Calculated properties

With a learned potential, quasi-harmonic to first order, at constant pressure, on a structure that the potential relaxed and DFT didn't, we obtain for Co<sub>3</sub>(AsO<sub>4</sub>)<sub>2</sub> (space group P2<sub>1</sub>/c, monoclinic) a heat capacity at constant pressure at 300 K by a learned potential of 239 J/(mol K).
With r2SCAN meta-GGA, we obtain for Sr<sub>3</sub>Ag<sub>7</sub>Ga<sub>2</sub> (space group R-3m, rhombohedral) an energy above hull of 93 meV/atom, a cohesive energy of 2.82 eV/atom, a states at Fermi level of 0.53 per eV per atom, an unenhanced Sommerfeld coefficient of 15.1 mJ/(mol K²) and a density of 7.16 g/cm³.
Calculations on CoRh<sub>2</sub>Al<sub>3</sub> (space group P4/mmm, tetragonal) with r2SCAN meta-GGA yield an energy above hull of 3 meV/atom, a cohesive energy of 5.35 eV/atom, a states at Fermi level of 0.21 per eV per atom, an unenhanced Sommerfeld coefficient of 2.94 mJ/(mol K²) and a density of 7.58 g/cm³.
With r2SCAN meta-GGA, we obtain for Rb3KZn2F9 (space group P-3m1) an energy above hull of 11 meV/atom, a cohesive energy of 3.61 eV/atom, a states at Fermi level of 0.27 per eV per atom, an unenhanced Sommerfeld coefficient of 9.4 mJ/(mol K²) and a density of 4.17 g/cm³.
Calculations on Ag<sub>7</sub>Zn<sub>2</sub>Ga<sub>3</sub> (space group P2/m, monoclinic) with r2SCAN meta-GGA yield an energy above hull of 92 meV/atom, a cohesive energy of 2.57 eV/atom, a states at Fermi level of 0.27 per eV per atom, an unenhanced Sommerfeld coefficient of 7.7 mJ/(mol K²) and a density of 8.97 g/cm³.
Calculations on Sc<sub>8</sub>Ta (space group I4/mmm, tetragonal) with r2SCAN meta-GGA yield an energy above hull of 121 meV/atom, a cohesive energy of 4.34 eV/atom, a states at Fermi level of 1.14 per eV per atom, an unenhanced Sommerfeld coefficient of 24.21 mJ/(mol K²), a density of 4.18 g/cm³ and a formation energy with spin-orbit coupling of 0.119 eV/atom.
With PBEsol+DMFT, we obtain for RhPd (space group I41/amd) an electronic heat capacity coefficient γ of 10.232 mJ/(mol K²).
Calculations on Sc4TiVNi6 (space group C2/m) (on the lattice of Sc4TiVPd6) with PBEsol+DMFT yield an electronic heat capacity coefficient γ of 36.31 mJ/(mol K²).